Calculated properties

* ordered RuCl0.5Br2.5 (Amm2): PBE+D3(BJ) volume of the conventional unit cell (16 atoms) 406.2 Å³
* Tl2Cd3Te4 (P-4m2): r2SCAN+rVV10 volume of the conventional unit cell (Z = 1) 308.3 Å³, volume per atom 34.26 Å³
* LiNbNCl (P-6m2): GGA-PBEsol volume of the conventional unit cell (Z = 2) 104.9 Å³
* NbWGe2Si2 (C2/m): r²SCAN volume of the conventional unit cell 177.4 Å³, number of formula units Z 2
* HfIrSn (F-43m): GGA-PBE volume of the conventional unit cell 258.8 Å³, number of atoms in the cell 12, volume per atom 21.57 Å³
* Ag5Sn (Cmmm): PET-OMat-S (machine-learned potential) volume of the conventional unit cell (12 atoms) 225.9 Å³
* Sr2VO3 (P-3m1): r²SCAN (remark: not the ground state) volume of the conventional unit cell 85.45 Å³, number of atoms in the cell 6
* NaGeP (R3m): PET-OMAD-S (machine-learned potential) volume of the conventional unit cell (hexagonal axes) 192.7 Å³, number of formula units Z 3
* Rb2PdH6 (Fm-3m): LDA volume of the conventional unit cell 565.6 Å³, number of formula units Z 4, volume per atom 15.71 Å³
* Mn3InAl5 (P4/nmm): r²SCAN volume of the conventional unit cell 558.0 Å³, number of atoms in the cell 36
* CsMg4P3 (R-3m): HSEsol volume of the conventional unit cell (hexagonal axes, Z = 3) 585.8 Å³, volume per atom 24.41 Å³
* CsInH4 (F-43m): LDA volume of the conventional unit cell (Z = 4) 465.7 Å³
* cesium tin(IV) iodide double perovskite: MACE-MPA-0 (machine-learned potential) volume of the conventional unit cell (36 atoms) 1736 Å³
* ScTi3N (Pm-3m): r²SCAN volume of the conventional unit cell (Z = 1) 76.80 Å³
* Cu2ZnSnS4 (Pmn21): r2SCANh volume of the conventional unit cell (Z = 2) 317.4 Å³
* CoPt2Cu2 (P-3m1): EAM (force field) volume of the conventional unit cell (Z = 1) 62.83 Å³
* B7N3P3As (Imm2): GFN1-xTB (tight binding) volume of the conventional unit cell 263.2 Å³, number of atoms in the cell 28
* YNbO4 (P-421m): MACE-MPA-0 (machine-learned potential) volume of the conventional unit cell (Z = 2) 163.7 Å³, volume per atom 13.64 Å³
* Ra3GaN3 (P6_3/m): r²SCAN volume of the conventional unit cell 353.4 Å³, number of formula units Z 2
* Ta4Nb3Cr (P4/mmm): r²SCAN volume of the conventional unit cell (Z = 1) 138.1 Å³
* C15 CaRh2: r²SCAN volume of the conventional unit cell 422.2 Å³, number of formula units Z 8
* GaAlNSb (R3m): LDA volume of the conventional unit cell (hexagonal axes) 212.2 Å³, number of atoms in the cell 12
* KMgBi (P4/nmm): GGA-PBE volume of the conventional unit cell (6 atoms) 207.1 Å³
* LaPtNi4 (Cmmm): HSE06 (remark: doubtful) volume of the conventional unit cell (12 atoms) 187.9 Å³, volume per atom 15.66 Å³
* Cd2Si (Fm-3m): r²SCAN (remark: doubtful) volume of the conventional unit cell (12 atoms) 264.7 Å³
* PtAlNbO6 (P2_12_12): r²SCAN volume of the conventional unit cell (Z = 8) 740.9 Å³
* Mg2CdN2 (C2/m): r2SCAN+rVV10 volume of the conventional unit cell 287.3 Å³, number of atoms in the cell 20
* K2InI5 (C2): r2SCAN+D4 volume of the conventional unit cell (Z = 2) 778.5 Å³
* Ga2Se5 (I4/m): HSEsol volume of the conventional unit cell (14 atoms) 336.1 Å³
* antimony trifluoride (SbF3) (Fm-3m): PET-OMAD-S (machine-learned potential) volume of the conventional unit cell (16 atoms) 175.9 Å³
* Co2ZnAl3 (P4/mmm): r2SCAN+rVV10 volume of the conventional unit cell (Z = 1) 74.50 Å³
* ordered Ga0.25Al1.75NSb (R3m): HSE06 volume of the conventional unit cell (hexagonal axes, 48 atoms) 840.7 Å³